First-principles data

Within r2SCAN+rVV10, cubic ZnTe is found to have a crystal density of 5.70 g/cm3, a formation energy with respect to competing phases of -363 meV/atom and a crystal binding energy relative to isolated atoms of 2.63 eV per atom. As measured, ZnTe (F-43m) has a density of 5.72 g/cm³ (cubic, 298 K) and a cohesive energy of 2.4 eV per atom.

Pb3HgS4 [No. 221] was studied in DFT (PBEsol) (remark: doubtful: the cell and its end members may not have kept one structure), where its E_mix (ref. PbS and HgS, both Fm-3m) equals 26.80 meV/atom.

Within r2SCAN+rVV10, Na2GeB3 [R-3m] is found to have a crystal density of 2.80 g/cm3, a formation energy with respect to competing phases of 50 meV/atom and a crystal binding energy relative to isolated atoms of 4.29 eV per atom.

Within r2SCAN meta-GGA, gugiaite (BeCa2Si2O7) is found to have a crystal density of 3.12 g/cm3, a formation energy with respect to competing phases of -11 meV/atom and a crystal binding energy relative to isolated atoms of 6.34 eV per atom. In the lab, it shows a density of 3.03 g/cm³ (gugiaite).

Within HSE06 hybrid DFT, SnTiBa2O6 [No. 123] is found to have a calculated VBM–CBM gap of 3.2 eV.

Within r2SCAN meta-GGA, UCs2O2I4 [No. 12] is found to have a crystal density of 4.35 g/cm3, a formation energy with respect to competing phases of 21 meV/atom and a crystal binding energy relative to isolated atoms of 3.99 eV per atom.

Within DFT (PBEsol), half-Heusler PdMgSb (wavelength: 633, thickness: 10) is found to have a minimum principal-axis plasma energy ħω_p,min of 6.20 eV, a photon-energy span of the optically clear window above the lowest-lying plasmon mode of 0.00 eV, a reflectance R at λ = 633 nm of 23 %, a −ε′/ε″ (633 nm) of 0.18, a L* colour parameter of 51 and a CIELAB red–green component of 4.

Within VASP (PBEsol with hybrid band edges), WS2, doped with 10^20.7 cm⁻³ Ta, grown at 900 °C with anion share 0.8 is found to have a log10 of the free hole concentration p in cm⁻³ of 20.70 and a supersaturation of the dopant of 0.197 eV.